Task: estimate the r²SCAN result for ScPdPtIn (F$\bar{4}$3m).
Answer: energy above the hull (EAH) 0.0 meV per atom, cohesive energy (E$_{coh}$) 5.03 eV atom⁻¹, N(E$_{F}$) 0.45 per eV per atom, bare Sommerfeld coefficient 4.24 mJ/(mol K²), calculated density 10.98 g/cc and E$_{form}$ (SOC) -0.960 eV atom⁻¹

Q: What does r²SCAN give for SrPtCu$_{4}$ (P$\bar{6}$m2)?
A: The energy above the hull (EAH) is 39 meV per atom, the cohesive energy (E$_{coh}$) is 4.10 eV atom⁻¹, the N(E$_{F}$) is 0.25 per eV per atom, the bare Sommerfeld coefficient is 3.48 mJ/(mol K²), the calculated density is 9.15 g/cc and the E$_{form}$ (SOC) is -0.249 eV atom⁻¹.

Task: estimate the r²SCAN result for Ba$_{4}$AgAu (P4/mmm).
Answer: energy above the hull (EAH) 53 meV per atom, cohesive energy (E$_{coh}$) 2.73 eV atom⁻¹, N(E$_{F}$) 0.88 per eV per atom, bare Sommerfeld coefficient 12.42 mJ/(mol K²), calculated density 5.48 g/cc and E$_{form}$ (SOC) -0.332 eV atom⁻¹

Task: estimate the r²SCAN result for BaPd$_{2}$Ge (R$\bar{3}$m).
Answer: energy above the hull (EAH) 55 meV per atom, cohesive energy (E$_{coh}$) 4.21 eV atom⁻¹, N(E$_{F}$) 0.57 per eV per atom, bare Sommerfeld coefficient 5.36 mJ/(mol K²) and calculated density 7.47 g/cc

Task: estimate the r²SCAN result for ZrPd6Pt2 (C2/m).
Answer: energy above the hull (EAH) 31 meV per atom, cohesive energy (E$_{coh}$) 5.08 eV atom⁻¹, N(E$_{F}$) 0.92 per eV per atom, bare Sommerfeld coefficient 19.53 mJ/(mol K²), calculated density 13.29 g/cc and E$_{form}$ (SOC) -0.443 eV atom⁻¹

Q: What does r²SCAN give for Y$_{7}$PdS$_{5}$ (Cmcm)?
A: The energy above the hull (EAH) is 1 meV per atom, the cohesive energy (E$_{coh}$) is 5.58 eV atom⁻¹, the N(E$_{F}$) is 0.44 per eV per atom, the bare Sommerfeld coefficient is 13.7 mJ/(mol K²) and the calculated density is 5.02 g/cc.

Q: What does r²SCAN give for CaNi6Zn6 (Immm)?
A: The energy above the hull (EAH) is 39 meV per atom, the cohesive energy (E$_{coh}$) is 3.21 eV atom⁻¹, the N(E$_{F}$) is 0.51 per eV per atom, the bare Sommerfeld coefficient is 15.6 mJ/(mol K²) and the calculated density is 7.60 g/cc.

Q: What does r²SCAN give for Fe$_{2}$CrGe (F$\bar{4}$3m)?
A: The energy above the hull (EAH) is 69 meV per atom, the cohesive energy (E$_{coh}$) is 4.16 eV atom⁻¹, the N(E$_{F}$) is 0.34 per eV per atom, the bare Sommerfeld coefficient is 3.20 mJ/(mol K²) and the calculated density is 7.84 g/cc.